DFT results

1. MgRu₂Se₅ (space group Pmn2₁): PET-MAD, harmonic, at constant volume, on a structure that the potential relaxed and DFT didn't harmonic vibrational heat capacity at T = 298 K using a machine-learning force field (MLFF) 184.8 J/(mol K)
2. CdSnAsP (space group I212121), element: Sn: a learned potential, harmonic, at constant volume, on a structure that the potential relaxed and DFT didn't harmonic vibrational heat capacity at T = 298 K using a machine-learning force field (MLFF) 92.4 J/(mol K)
3. Ca₂PdZrO₆ (space group P2₁/m): PET-MAD, harmonic, at constant volume, on a structure that the potential relaxed and DFT didn't harmonic vibrational heat capacity at T = 298 K using a machine-learning force field (MLFF) 193 J/(mol K)
4. CuGaP (space group Pmm2): PET-MAD, harmonic, at constant volume, on a structure that the potential relaxed and DFT didn't harmonic vibrational heat capacity at T = 298 K using a machine-learning force field (MLFF) 67.5 J/(mol K)